Within HISS, As substituting for S (next to 1 Mo and 2 W) in a sheet of WMoS2Te2 (1 in 12) (remark: doubtful: the run may have ended in a false, metastable or unconverged electronic or spin state) is found to have a calculated widest gap near the Fermi level of 0.823 eV and a largest spin moment on one atom of 0.505 μB.
In the lab, undoped CdTe (F-43m) shows a band gap of 1.44 eV (298 K). W replacing Cd (WCd) in cinnabar CdTe (space group P3121) (1 in 12) was studied in HSEsol, where its calculated widest gap near the Fermi level equals 0.439 eV, its calculated gap between filled and empty levels equals 0.439 eV, its net spin moment of the cell equals 2 μB and its largest spin moment on one atom equals 1.574 μB.
Within DD-PBE0, Sc2InAl3N6 (space group P-3m1) is found to have a calculated widest gap near the Fermi level of 2.281 eV and a calculated gap between filled and empty levels of 2.281 eV.
Cd2HgSe3 (space group R3) was studied in HISS, where its calculated widest gap near the Fermi level equals 1.293 eV and its calculated gap between filled and empty levels equals 1.293 eV.